crystal; symmetry; theory; remark; result
CsPuO4; P4/mbm; DFT (r2SCAN); -; "largest atomic magnetic moment 0.97 Bohr magnetons; magnetic polarization J 0.00 T; energy of the lowest non-ferromagnetic order relative to the ferromagnetic state -11.9 meV per magnetic atom"
KAgFe2Te4; P2, monoclinic; r2SCAN+rVV10; -; "largest atomic magnetic moment 3.32 Bohr magnetons; magnetic polarization J 0.00 T; energy of the lowest non-ferromagnetic order relative to the ferromagnetic state -280 meV per magnetic atom"
ZrNbTe4; P2/m, monoclinic; r2SCAN+D4; the magnetic order is undecided; "largest atomic magnetic moment 0.10 Bohr magnetons; magnetic polarization J 0.01 T; magnitude of the spin polarisation P at the Fermi energy 9 %; energy of the lowest non-ferromagnetic order relative to the ferromagnetic state -2 meV per magnetic atom"
NiI4; C2/m; r2SCAN+rVV10; -; "largest atomic magnetic moment 1.39 Bohr magnetons; magnetic polarization J 0.14 T; energy of the lowest non-ferromagnetic order relative to the ferromagnetic state 5 meV per magnetic atom"